Ni2AsTe [P-6m2]; r2SCAN; real part of the relative permittivity at 633 nm: -10; dielectric loss factor ε″ at 633 nm wavelength: 14
Ag4Cu3 [I4mm, #107]; r2SCAN; Drude plasma frequency: 8.44 eV; Fermi-surface rms average of vF: 12.2 ×10⁵ m/s; product of electrical resistivity ρ and carrier mean free path λ: 8.59 ×10⁻¹⁶ Ω m²; plasma frequency along the direction where it is lowest: 8.15 eV; plasma frequency along the direction where it is highest: 8.58 eV; ρ × λ (best axis): 8.11 ×10⁻¹⁶ Ω m²
SbSe [Imm2, #44]; r2SCAN+rVV10; mean atoms-in-molecules (AIM) charge on Sb: 0.63 e; mean atoms-in-molecules (AIM) charge on Se: -0.63 e
PdLa2O2 [I4/mmm, #139]; r2SCAN; shear modulus G: 22.0 GPa; elastic modulus (E): 59.2 GPa; negative ratio of transverse to axial strain: 0.35; calculated density: 6.69 g/cm³; bulk modulus B: 64.1 GPa; AU: 6.1
V2CaO6 [C2/m, #12], F(O), site 4i at 0.09 0 0.73, in the growth that favours it most; r2SCAN with HSE06 band edges (remark: further charges may be stable); defect formation energy ΔHD,q (q = +1, EF = EV): -2.14 eV; defect formation energy ΔHD,q (q = 0, EF = EV): 0.49 eV
Hf2ScCdN2 [P63/mmc, #194]; LDA; calculated density: 10.52 g/cm³; energy above the convex hull of competing phases: 45 meV per atom; D(EF): 0.37 per eV per atom
Ti5BaO11 [P21/c, #14], F(O), site 4e at 0.21 0.57 0.67, in the growth that favours it most; r2SCAN with HSE06 band edges (remark: further charges may be stable); defect formation energy ΔHD,q (q = +1, EF = EV): -3.27 eV; defect formation energy ΔHD,q (q = 0, EF = EV): 0.41 eV
Ba3In2Ge4 [C2/m], (001) surface, 17.4 Å film; PET-OMat-S (machine-learned potential); surface energy per unit area: 0.36 J m⁻²